According to r2SCAN, Zr5TiZn3 in P63/mcm has a 4d-projected local density of states at the Fermi level per eV per zirconium atom of 0.69, a 3d-projected local density of states at the Fermi level per eV per titanium atom of 0.54 and a 3d-projected local density of states at the Fermi level per eV per zinc atom of 0.012.
According to r2SCAN, TiNbC2 in R-3m has a square root of the Fermi-surface average of v_F² of 6.84 10⁵ m/s, an ω_p (E ∥ a) of 5.80 eV, a plasma frequency along the b axis of 5.80 eV and a c-axis plasma frequency of 6.03 eV.
According to r2SCAN+rVV10, Y8C3S in R-3m has a net magnetic moment of the monolayer of 3.94 μB per formula unit, a monolayer thickness excluding van der Waals radii of 2.80 Å, a single-layer strain on separation from the parent crystal of -0.9 %, an interlayer d-spacing of the bulk of 6.11 Å and a minimum interlayer atom–atom distance of 3.86 Å.
According to r2SCAN+rVV10, Cs6H3IBr2 in C2/m has a n(Cs 5p) per atom summed over filled states of 6.0, a cesium 5p band centre (filled states only, valence band top at zero) of -8.01 eV, a n(H 1s) per atom summed over filled states of 1.6, a hydrogen 1s band centre (filled states only, valence band top at zero) of -0.10 eV, a n(I 5p) per atom summed over filled states of 5.7 and an iodine 5p band centre (filled states only, valence band top at zero) of -1.52 eV.
At the r2SCAN+rVV10 level, CsNaMgTe2 in C2/m shows an energy above the convex hull of 30 meV atom⁻¹, an E_coh of 2.92 eV per atom, a crystal density of 3.84 g/cm³ and an E_form (SOC) of -1.170 eV per atom.
At the r2SCAN level, alpha-CoSn3 shows a D(E_F) with spin-orbit interaction of 0.31 per eV per atom.
According to r2SCAN+rVV10, a self-trapped hole (STH) in SrCa3Te4 in Cmmm (remark: no self-trapped carrier was found) has an E_trap of 0.00 eV.
According to r2SCAN+U, Ca6PuO8 in Fm-3m has a V/N of 15.0 Å³ per atom.
At the r2SCAN level, Y4Pt3Si in Pmm2 shows a Bader volume averaged over Y sites of 15.5 Å^3, a Bader volume averaged over Pt sites of 29.9 Å^3 and a Bader volume averaged over Si sites of 26.4 Å^3.
At the vdW-DF-cx level, Fe2As in P4/nmm shows a heat of formation of -0.11 eV per atom.
At the PET-OMat-S (machine-learned potential) level, half-Heusler HfPdSn in F-43m (+2.4% biaxial strain in the (111) plane) shows an E(ε) − E(0) of 16.28 meV atom⁻¹ and a mean in-plane stress σ_∥ (positive = tensile) of 4.898 GPa.
According to r2SCAN, Li2SrNiH6 in C2/m has a V/N of 10.3 Å³ per atom.
At the r2SCAN level, Pd6AgAs in C2/m shows a DOS at E_F of 0.52 per eV per atom.
According to r2SCAN with HSE06 band edges, a N monovacancy in BeCN2 in I-42d (chemical potential limit: equilibrium with host decomposition phases) (remark: further charges may be stable) has a formation energy (E_F = E_g/2) of 2.68 eV.
At the r2SCAN + SOC level, free carriers (electrons) in InGa2Sb3 in Cc (remark: The undoped crystal's own electrons and holes change the coefficient by 10 μV/K or more up to 10¹⁸ per cm³ at 600 K and up to 10¹⁹ at 900 K, and the second set's often at heavier doping and lower temperature too. Those values hang on the gap, and on giving electrons and holes the same relaxation time. r2SCAN usually makes a gap too narrow. HSE06 gives these bands a gap of 0.40 eV) shows an absolute Seebeck coefficient S(T = 300 K) at doping level N = 1e+18 cm⁻³ of -68 μV/K, an absolute Seebeck coefficient S(T = 300 K) at doping level N = 1e+19 cm⁻³ of -83 μV/K and an absolute Seebeck coefficient S(T = 300 K) at doping level N = 1e+20 cm⁻³ of -84 μV/K.
At the r2SCAN+rVV10 level, C20H15BrO3S in P21 shows a theoretical E_g (direct) of 3.07 eV.
At the r2SCAN+U level, CdZnCo2F8 in Cmmm shows a theoretical bandgap of 3.23 eV.
According to rVV10, HfSeH2 in R-3m (-3% biaxial strain in the (0001) plane, other dimensions held) has a lowest ω_opt(Γ) (< 0 if imaginary) of 47.96 cm^-1.
At the PBEsol+SOC level, Ru2Ir9Co in P4/mmm shows a DOS near E_F (about ±0.4 eV) of 1.045 states/eV per atom, a maximum atom-resolved spin moment of 0.737 μ_B and a largest absolute orbital contribution to an atom's magnetic moment of 0.033 μ_B.
At the r2SCAN+U+rVV10 level, Na6VBr8 in Fm-3m shows a n(V 3d) per atom summed over filled states of 3.6, a vanadium 3d band centre (filled states only, valence band top at zero) of -0.62 eV, a n(Br 4p) per atom summed over filled states of 5.7 and a bromine 4p band centre (filled states only, valence band top at zero) of -2.62 eV.
At the r2SCAN level, the Hf2ZrN4 (0 1 1) surface in Cmcm (terminated by N over N, Hf, N, Zr and Hf, from the bulk band edges) shows a surface electron affinity χ of 5.23 eV.
According to r2SCAN, Pd3Au in Pmmn has a V/N of 15.6 Å³ per atom.
According to HSE06, rutile (TiO2) (remark: doubtful: it includes the strain energy of another functional's geometry) has a heat of formation of -3.19 eV per atom. In the lab, it shows a formation enthalpy of -218 kcal/mol (rutile, 298 K).
At the PET-OMAD-S (machine-learned potential) level, Rb3NaAuICl2 in Pm (under +0.75% shear between [100] and [010]) shows a lowest ω_opt(Γ) (< 0 if imaginary) of 27.75 cm^-1.